Within r2SCAN+rVV10, P63mc Ru7B3(10-10) on Fm-3m ZrB12(100) is found to have an interfacial work of separation of 4.43 J m⁻², a closest atomic contact across the interface of 1.88 Å and a CPD of 0.962 eV. hexagonal Sc2Fe3Sn (P63/mmc, No. 194) was studied in DFT (r2SCAN), where its number of electrons in occupied 5p states per Sn atom equals 3.5 and its DOS-weighted average of E − E_F over occupied Sn 5p states equals -3.22 eV. Ca2Si2AsP3 (C2) was studied in hybrid DFT (HSE06), where its calculated electronic band gap equals 1.93 eV. ReO3-type UO3 was studied in hybrid DFT (HSE06), where its net magnetic moment μ equals 0.00 Bohr magnetons per atom. Within hybrid DFT (HSE06), a vacancy on the O site in amorphous InGaZnO (atomic ratio In:Ga:Zn:O = 14.3:14.3:14.3:57.1) (remark: this method missed its lab check; a learned potential made the glass; only 4 of 12 sites gave a value) is found to have a 1σ site-to-site variation in the vertical trap level above E_V, charge state change +1 to +2 of 0.31 eV. tetragonal La7Pt2Zn (P4/mbm, No. 127) was studied in DFT (r2SCAN), where its number of electrons in occupied 3d states per Zn atom equals 9.9 and its DOS-weighted average of E − E_F over occupied Zn 3d states equals -7.10 eV. hexagonal Dy5Ru19P12 (P-62m, No. 189) was studied in DFT (r2SCAN), where its G-modulus equals 95.1 GPa, its tensile modulus equals 250 GPa, its Poisson's coefficient ν equals 0.31, its ρ_calc equals 9.72 g/cm3, its bulk modulus of elasticity equals 224 GPa and its universal anisotropy factor A_U equals 0.28. the 4H-SiC–a-Hf0.7Nd0.3O1.85 interface was studied in dielectric-dependent PBE0 (remark: a learned potential made the glass; 4f levels left out), where its calculated band gap of the dielectric equals 5.842 eV. Within r2SCAN with HSE06 band edges, a-ZrO2 with a largely disordered AlZn metal gate (remark: a learned potential made the glass; doubtful) is found to have an E_F − E_v at the interface of 4.208 eV. BaSr4 (R-3m) was studied in DFT (r2SCAN), where its Fermi-level DOS projected onto Ba 5d orbitals (per eV per Ba atom) equals 1.14 and its Fermi-level DOS projected onto Sr 4d orbitals (per eV per Sr atom) equals 0.84. The (103) surface plane of tetragonal Li2U3O7(PO4)2 (I41/amd, No. 141) (top layer O, then Li, UO3 (out of U2O5), O, P, O, UO2 (out of U2O5), O, OP and UO4) was studied in DFT (r2SCAN), where its calculated E_g(surface) equals 0.94 eV. The (101) surface plane of tetragonal Au5Ag4Zn (P4/mmm, No. 123) (slab thickness = 11.4 Å) was studied in DFT (r2SCAN), where its E_surf equals 1.09 J m⁻². Within DFT (r2SCAN), tetragonal TaNb4V (P4/mmm, No. 123) is found to have a NN Nb–V separation of 2.80 Å, a closest Nb–Nb contact distance of 2.84 Å and a NN Ta–Nb separation of 2.86 Å. Within r2SCAN+U, Mg2FeO2(BO3) (Pbam) is found to have an E_f of -2.64 eV per atom. Within DFT (r2SCAN), AgSiP (R3m) is found to have a NN Si–P separation of 2.27 Å and a NN Ag–Si separation of 2.42 Å. Within DFT (r2SCAN), cubic Cu3Mn4ThO12 (Im-3, No. 204) is found to have a Curie temperature (Tc) of 530 K, a mean-field critical temperature of 622 K and a Weiss temperature θ_W of 622 K. When it is measured, the Curie temperature is 450 K (CaCu3Mn4O12 type, approximate). Within r2SCAN+rVV10, C18H15N3O4 (P-1) is found to have a number of electrons in occupied 2p states per C atom of 2.7, a centre of gravity of the occupied C 2p states with respect to the top of the valence band of -5.12 eV, a number of electrons in occupied 1s states per H atom of 0.7, a centre of gravity of the occupied H 1s states with respect to the top of the valence band of -5.78 eV, a number of electrons in occupied 2p states per O atom of 4.4 and a centre of gravity of the occupied O 2p states with respect to the top of the valence band of -4.12 eV. HfAuIn (F-43m) was studied in DFT (r2SCAN), where its wavenumber of the most intense infrared band equals 161 cm-1, its I_IR of the strongest band equals 161 km/mol, its total integrated IR intensity equals 272 km/mol and its highest infrared-active longitudinal optical mode frequency equals 169 cm-1. L12 ScPt3 was studied in DFT (r2SCAN), where its one-dimensional rms displacement of Sc atoms at 0 K equals 0.042 Å and its one-dimensional rms displacement of Pt atoms at 0 K equals 0.028 Å. Within hybrid DFT (HSE06), tetragonal BaGeN2 (I-42d, No. 122) is found to have a calculated electronic band gap of 3.68 eV. Within r2SCAN shifted to the HSE06 gap, trigonal Li3LuSb2 (P-3m1, No. 164) is found to have a calculated absorption onset relative to the band gap of 1.32 eV, a direct optical absorption onset E_onset at 10 μm⁻¹ of 1.70 eV, a direct-transition absorption coefficient α(589 nm) of 28 per μm and a photovoltaic efficiency limit of a 0.5 μm film from direct optical transitions of 0.3 %. Within the study of doping limits (r2SCAN+rVV10, against HSE06's band edges), Mg2HgTe3 (Imm2) is found to have an n-type Fermi-level pinning position below the conduction band edge of 0.30 eV. A Mo-on-Bi antisite defect in monoclinic Bi10Mo3O24 (C2, No. 5) (Wyckoff position 4c at (0.24, 0.48, 0.81)) was studied in DD-RSH-CAM (remark: From another starting structure this defect rearranged the whole cell, so a lower form exists, its energies are upper limits, and its levels may be wrong), where its (1-/2-) defect level above the top of the valence band equals 3.73 eV and its (1-/2-) defect level below the bottom of the conduction band equals 0.85 eV. Within DFT (r2SCAN), rhombohedral Na2SiSeO6 (R3, No. 146) is found to have a calculated electronic band gap of 3.63 eV.